- PbSnSSe [Pmm2]: PBEsol lowest optical phonon at the zone centre (negative if imaginary) 34.21 cm⁻¹, mean linear thermal expansion coefficient at 300 K 13.32 10⁻⁶/K, mean Grüneisen parameter at 300 K 1.229, heat capacity at constant pressure at 300 K 98.80 J/(mol K), entropy at 298.15 K 185.36 J/(mol K)
- L12 ZrIr3 [Pm-3m]: PET-OMAD-S (machine-learned potential) lowest optical phonon at the zone centre (negative if imaginary) 137.8 cm⁻¹, mean linear thermal expansion coefficient at 300 K 7.088 10⁻⁶/K, mean Grüneisen parameter at 300 K 2.143, heat capacity at constant pressure at 300 K 96.64 J/(mol K), entropy at 298.15 K 139.60 J/(mol K)